Calculations on NaTiI4 (P2/m) with r²SCAN+U+rVV10 yield a spontaneous magnetization of 0.054 T.
Calculations on GeS (001) (Pnma) grown on MgIn2S4 (100) (Fd-3m) with r²SCAN+rVV10 yield a minimum distance across the interface d_min of 2.40 Å.
With r²SCAN with HSE06 band edges, we obtain for the B(C) defect in Al4CO4 (No. 36) (in the growth that favours it most) (remark: further charges may be stable) a defect formation energy ΔH_D,q (q = +1, E_F = E_V) of 1.47 eV, a defect formation energy ΔH_D,q (q = 0, E_F = E_V) of 2.85 eV and a defect formation energy ΔH_D,q (q = -1, E_F = E_V) of 5.68 eV.
Calculations on Mg3Ru3Ga2B (No. 189) with r2SCAN yield a nearest-neighbour Ru–B distance of 2.30 Å, a nearest-neighbour Mg–B distance of 2.53 Å and a nearest-neighbour Ru–Ga distance of 2.60 Å.
With r2SCAN, we obtain for Pd2Au (No. 71) a colour parameter L* of 84, an a* of 0.00, a color parameter b* of 6 and a colour coordinate C* (CIELAB) of 6.
With r2SCAN, we obtain for Ba3La2Ti2Nb2O15 (No. 164) a V_zz(La) of -7.15 ×10²¹ V/m², an asymmetry parameter of the electric field gradient at La of 0.00, a magnitude of the La quadrupole coupling constant of 35.6 MHz, a highest nuclear quadrupole resonance frequency of lanthanum of 7.63 MHz, a V_zz(Ti) of 0.77 ×10²¹ V/m² and an asymmetry parameter of the electric field gradient at Ti of 0.00.
With AM05, we obtain for TaAl2 (P4/mmm) a volume of 20.8 Å3/atom.
With r2SCAN, we obtain for RhPd3 (No. 139) a spontaneous magnetization of 0.51 T and a spin polarisation P(E_F) of -44 %.
Calculations on LuGaB2O6 (No. 148) (-3% biaxial strain in the (0001) plane) with r2SCAN yield a theoretical minimum direct energy gap of 5.869 eV.
Calculations on the ErPt2/AlGaAs2 (110) interface with r²SCAN with HSE06 band edges (remark: this method failed its lab check; 4f levels left out) yield a Φ_Bn of 0.85 eV and a Φ_Bp of 0.88 eV.
With HSE06+D3(BJ), we obtain for W2VSnS8 (No. 44) (remark: doubtful: the cells may be in different spin or electronic states, so their differences needn't come from the stated change) a net magnetic moment μ of 0.09 Bohr magnetons per atom.
With r2SCAN, we obtain for V6Au (No. 148) a Fermi-level DOS projected onto V 3d orbitals (per eV per V atom) of 0.84 and a Fermi-level DOS projected onto Au 5d orbitals (per eV per Au atom) of 0.18.